crystal & symmetry & case & functional & remark & result \\
\hline
MgTi2NiPt2Zn2 & P-4m2 & - & r²SCAN & - & magnitude of the Ti quadrupole coupling constant 3.59 MHz; frequency of the uppermost Ti NQR line 0.769 MHz; V$_{zz}$(Ni) -1.41 ×10²¹ V/m²; (V$_{xx}$ − V$_{yy}$)/V$_{zz}$ at the Ni site 0.04; magnitude of the Ni quadrupole coupling constant 5.52 MHz; frequency of the uppermost Ni NQR line 2.76 MHz \\
Zn2SnSiAs4 & I-4 & As vacancy, in the growth that favours it most & r²SCAN with HSE06 band edges & further charges may be stable & E$_f$(q = 0, E$_F$ = E$_{VBM}$) 1.83 eV; E$_f$(q = -1, E$_F$ = E$_{VBM}$) 2.71 eV \\
Li6HfTi2N6 & P-3 & - & HSE06 & - & calculated energy gap 2.6 eV \\
BaMg2IrIn & P4/mmm & - & r²SCAN & - & magnitude of the Mg quadrupole coupling constant 22.1 MHz; frequency of the uppermost Mg NQR line 6.57 MHz; V$_{zz}$(In) -35.1 ×10²¹ V/m²; (V$_{xx}$ − V$_{yy}$)/V$_{zz}$ at the In site 0.00; magnitude of the In quadrupole coupling constant 654 MHz; frequency of the uppermost In NQR line 109 MHz \\